Computed values

r2SCAN+U shifted to the HSE06 gap predicts that CrVO3 (chromium vanadium oxide) [C2] has a refractive index in the long-wavelength limit of 2.33, a high-frequency relative permittivity of 5.43, a 589 nm refractive index of 2.45, an optical anisotropy Δn in the long-wavelength limit of 0.077, a refractive-index anisotropy at 589 nm of 0.118 and an Abbe number of 11.
r2SCAN+rVV10 shifted to the HSE06 gap gives ordered Cd0.5Zn0.5Se [P-4m2] a refractive index in the long-wavelength limit of 2.49, a high-frequency relative permittivity of 6.18, a 589 nm refractive index of 2.76, an optical anisotropy Δn in the long-wavelength limit of 0.013, a refractive-index anisotropy at 589 nm of 0.053 and an E_onset (direct absorption, α = 1/μm) of 1.89 eV.
r2SCAN+rVV10 shifted to the HSE06 gap gives C17H12BrFN2O2 [P-1] a refractive index in the long-wavelength limit of 1.86, a high-frequency relative permittivity of 3.48, a 589 nm refractive index of 1.98, an optical anisotropy Δn in the long-wavelength limit of 0.387, a refractive-index anisotropy at 589 nm of 0.569 and an Abbe number of 6.9.
r2SCAN+rVV10 shifted to the HSE06 gap gives Lu2Te3 (lutetium(III) telluride) [Fddd] a refractive index in the long-wavelength limit of 2.93, a high-frequency relative permittivity of 8.58, a 589 nm refractive index of 3.53, an optical anisotropy Δn in the long-wavelength limit of 0.010, a refractive-index anisotropy at 589 nm of 0.075 and an E_onset (direct absorption, α = 1/μm) of 2.12 eV.
r2SCAN+rVV10 shifted to the HSE06 gap predicts that AgBr2Cl5 [P1] has a refractive index in the long-wavelength limit of 2.28, a high-frequency relative permittivity of 5.19, a 589 nm refractive index of 2.50, an optical anisotropy Δn in the long-wavelength limit of 1.036, a refractive-index anisotropy at 589 nm of 1.360 and an E_onset (direct absorption, α = 1/μm) of 2.70 eV.
r2SCAN+rVV10 shifted to the HSE06 gap predicts that C13H12Cl3N3Zn [P-1] has a refractive index in the long-wavelength limit of 1.99, a high-frequency relative permittivity of 3.95, a 589 nm refractive index of 2.24, an optical anisotropy Δn in the long-wavelength limit of 0.807, a refractive-index anisotropy at 589 nm of 1.298 and an E_onset (direct absorption, α = 1/μm) of 2.47 eV.
r2SCAN+rVV10 shifted to the HSE06 gap predicts that ordered RbNaTe0.5Se0.5 [P4mm] has a refractive index in the long-wavelength limit of 1.99, a high-frequency relative permittivity of 3.94, a 589 nm refractive index of 2.10, an optical anisotropy Δn in the long-wavelength limit of 0.027, a refractive-index anisotropy at 589 nm of 0.032 and an Abbe number of 10.
r2SCAN+rVV10 shifted to the HSE06 gap predicts that RbMg4BiSb2 (rubidium magnesium bismuth antimonide) [P4/mmm] has a refractive index in the long-wavelength limit of 2.98, a high-frequency relative permittivity of 8.87, a 589 nm refractive index of 3.64, an optical anisotropy Δn in the long-wavelength limit of 0.049, a refractive-index anisotropy at 589 nm of 0.068 and an E_onset (direct absorption, α = 1/μm) of 1.91 eV.
r2SCAN+rVV10 shifted to the HSE06 gap predicts that Ca(NH3)2Br2 [C2/m] has a refractive index in the long-wavelength limit of 1.62, a high-frequency relative permittivity of 2.62, a 589 nm refractive index of 1.64, an optical anisotropy Δn in the long-wavelength limit of 0.070, a refractive-index anisotropy at 589 nm of 0.074 and an Abbe number of 41.
r2SCAN+rVV10 shifted to the HSE06 gap predicts that Cs(NH3)OH [C2/m] has a refractive index in the long-wavelength limit of 1.59, a high-frequency relative permittivity of 2.53, a 589 nm refractive index of 1.61, an optical anisotropy Δn in the long-wavelength limit of 0.011, a refractive-index anisotropy at 589 nm of 0.013 and an Abbe number of 52.
r2SCAN shifted to the HSE06 gap gives MgSO3 [Pnma] a refractive index in the long-wavelength limit of 1.66, a high-frequency relative permittivity of 2.76, a 589 nm refractive index of 1.68, an optical anisotropy Δn in the long-wavelength limit of 0.082, a refractive-index anisotropy at 589 nm of 0.086 and an Abbe number of 56.
r2SCAN+rVV10 shifted to the HSE06 gap predicts that FeGeOSe [Pca21] has a refractive index in the long-wavelength limit of 3.00, a high-frequency relative permittivity of 8.99, a 589 nm refractive index of 3.59, an optical anisotropy Δn in the long-wavelength limit of 0.544, a refractive-index anisotropy at 589 nm of 1.016 and an E_onset (direct absorption, α = 1/μm) of 1.94 eV.
r2SCAN shifted to the HSE06 gap gives AgPdO2 [P2/m] a refractive index in the long-wavelength limit of 3.10, a high-frequency relative permittivity of 9.62, a 589 nm refractive index of 4.11, an optical anisotropy Δn in the long-wavelength limit of 0.262, a refractive-index anisotropy at 589 nm of 0.465 and an E_onset (direct absorption, α = 1/μm) of 1.80 eV.
r2SCAN+U+rVV10 shifted to the HSE06 gap gives C3H9F6N3O2V2 [P2221] a refractive index in the long-wavelength limit of 1.60, a high-frequency relative permittivity of 2.56, a 589 nm refractive index of 1.62, an optical anisotropy Δn in the long-wavelength limit of 0.192, a refractive-index anisotropy at 589 nm of 0.204 and an Abbe number of 47.
r2SCAN shifted to the HSE06 gap gives the Y-Nb-Ni-Sn compound YNbNi2Sn2 [Pmn21] a refractive index in the long-wavelength limit of 4.71, a high-frequency relative permittivity of 22.1, a 589 nm refractive index of 5.10, an optical anisotropy Δn in the long-wavelength limit of 0.026, a refractive-index anisotropy at 589 nm of 0.337 and an E_onset (direct absorption, α = 1/μm) of 0.90 eV.
r2SCAN shifted to the HSE06 gap + SOC gives BiInS2 (bismuth indium sulfide) [P21/m] a refractive index in the long-wavelength limit of 3.70, a high-frequency relative permittivity of 13.7, a 589 nm refractive index of 3.69, an optical anisotropy Δn in the long-wavelength limit of 1.352, a refractive-index anisotropy at 589 nm of 0.300 and an E_onset (direct absorption, α = 1/μm) of 0.69 eV.
r2SCAN shifted to the HSE06 gap gives CaAg4F6 [P1] a refractive index in the long-wavelength limit of 1.78, a high-frequency relative permittivity of 3.17, a 589 nm refractive index of 1.83, an optical anisotropy Δn in the long-wavelength limit of 0.018, a refractive-index anisotropy at 589 nm of 0.021 and an E_onset (direct absorption, α = 1/μm) of 2.88 eV.
r2SCAN+rVV10 shifted to the HSE06 gap predicts that BaPdTe (barium palladium telluride) [I41md] has a refractive index in the long-wavelength limit of 3.15, a high-frequency relative permittivity of 9.95, a 589 nm refractive index of 3.96, an optical anisotropy Δn in the long-wavelength limit of 0.239, a refractive-index anisotropy at 589 nm of 1.131 and an E_onset (direct absorption, α = 1/μm) of 1.21 eV.
r2SCAN+rVV10 shifted to the HSE06 gap gives Na3Y2NpSe6 (sodium yttrium neptunium selenide) [C2/m] a refractive index in the long-wavelength limit of 2.38, a high-frequency relative permittivity of 5.65, a 589 nm refractive index of 2.64, an optical anisotropy Δn in the long-wavelength limit of 0.216, a refractive-index anisotropy at 589 nm of 0.458 and an E_onset (direct absorption, α = 1/μm) of 2.23 eV.
r2SCAN+rVV10 shifted to the HSE06 gap predicts that Na2AgCdCl5 [Cmc21] has a refractive index in the long-wavelength limit of 1.75, a high-frequency relative permittivity of 3.07, a 589 nm refractive index of 1.78, an optical anisotropy Δn in the long-wavelength limit of 0.043, a refractive-index anisotropy at 589 nm of 0.048 and an Abbe number of 37.
r2SCAN+rVV10 shifted to the HSE06 gap predicts that C11H21N3 [Cc] has a refractive index in the long-wavelength limit of 1.65, a high-frequency relative permittivity of 2.71, a 589 nm refractive index of 1.67, an optical anisotropy Δn in the long-wavelength limit of 0.080, a refractive-index anisotropy at 589 nm of 0.087 and an Abbe number of 37.
r2SCAN+rVV10 shifted to the HSE06 gap gives (NF4)(BF4) [Pbcm] a refractive index in the long-wavelength limit of 1.38, a high-frequency relative permittivity of 1.89, a 589 nm refractive index of 1.38, an optical anisotropy Δn in the long-wavelength limit of 0.008, a refractive-index anisotropy at 589 nm of 0.008 and an Abbe number of 110.
r2SCAN+U shifted to the HSE06 gap predicts that MgV8(PO4)12 [P1] has a refractive index in the long-wavelength limit of 2.04, a high-frequency relative permittivity of 4.17, a 589 nm refractive index of 2.36, an optical anisotropy Δn in the long-wavelength limit of 0.073, a refractive-index anisotropy at 589 nm of 0.216 and an E_onset (direct absorption, α = 1/μm) of 2.14 eV.
r2SCAN shifted to the HSE06 gap predicts that FeAsP [P21/c] has a refractive index in the long-wavelength limit of 3.95, a high-frequency relative permittivity of 15.6, a 589 nm refractive index of 4.79, an optical anisotropy Δn in the long-wavelength limit of 0.264, a refractive-index anisotropy at 589 nm of 0.793 and an E_onset (direct absorption, α = 1/μm) of 1.86 eV.
r2SCAN shifted to the HSE06 gap gives AuF2 [I4/mcm] a refractive index in the long-wavelength limit of 2.25, a high-frequency relative permittivity of 5.06, a 589 nm refractive index of 3.10, an optical anisotropy Δn in the long-wavelength limit of 0.302, a refractive-index anisotropy at 589 nm of 0.579 and an E_onset (direct absorption, α = 1/μm) of 2.03 eV.
r2SCAN+rVV10 shifted to the HSE06 gap predicts that C12H8MnN2O4 [C2/c] has a refractive index in the long-wavelength limit of 1.78, a high-frequency relative permittivity of 3.16, a 589 nm refractive index of 1.82, an optical anisotropy Δn in the long-wavelength limit of 0.285, a refractive-index anisotropy at 589 nm of 0.314 and an Abbe number of 26.
r2SCAN+rVV10 shifted to the HSE06 gap gives Ba2MgSb2 (barium magnesium antimonide) [Ibam] a refractive index in the long-wavelength limit of 2.97, a high-frequency relative permittivity of 8.84, a 589 nm refractive index of 3.58, an optical anisotropy Δn in the long-wavelength limit of 0.138, a refractive-index anisotropy at 589 nm of 0.333 and an E_onset (direct absorption, α = 1/μm) of 1.25 eV.
r2SCAN shifted to the HSE06 gap gives SrSnTa2O7 (strontium tin tantalum oxide) [I-4m2] a refractive index in the long-wavelength limit of 2.17, a high-frequency relative permittivity of 4.73, a 589 nm refractive index of 2.27, an optical anisotropy Δn in the long-wavelength limit of 0.055, a refractive-index anisotropy at 589 nm of 0.058 and an E_onset (direct absorption, α = 1/μm) of 3.37 eV.
r2SCAN+rVV10 shifted to the HSE06 gap predicts that Tl5I2Br3 [C2/m] has a refractive index in the long-wavelength limit of 2.29, a high-frequency relative permittivity of 5.22, a 589 nm refractive index of 2.44, an optical anisotropy Δn in the long-wavelength limit of 0.036, a refractive-index anisotropy at 589 nm of 0.046 and an E_onset (direct absorption, α = 1/μm) of 2.73 eV.
r2SCAN shifted to the HSE06 gap gives K2CuF4 [Cmce] a refractive index in the long-wavelength limit of 1.49, a high-frequency relative permittivity of 2.22, a 589 nm refractive index of 1.51, an optical anisotropy Δn in the long-wavelength limit of 0.082, a refractive-index anisotropy at 589 nm of 0.106 and an Abbe number of 27.
r2SCAN+rVV10 shifted to the HSE06 gap gives RbNaSe (rubidium sodium selenide) [P4/nmm] a refractive index in the long-wavelength limit of 1.93, a high-frequency relative permittivity of 3.72, a 589 nm refractive index of 2.02, an optical anisotropy Δn in the long-wavelength limit of 0.026, a refractive-index anisotropy at 589 nm of 0.029 and an Abbe number of 12.
r2SCAN shifted to the HSE06 gap gives ferroelectric colemanite (CaB3O4(OH)3·H2O) a refractive index in the long-wavelength limit of 1.59, a high-frequency relative permittivity of 2.52, a 589 nm refractive index of 1.60, an optical anisotropy Δn in the long-wavelength limit of 0.025, a refractive-index anisotropy at 589 nm of 0.026 and an Abbe number of 88. Experiment gives Ca2B6O11(H2O)5 (colemanite, P21/c) a refractive index of 1.592 (at 589 nm) and a size of the birefringence of 0.028 (single crystal, at 589 nm, natural mineral, gamma minus alpha).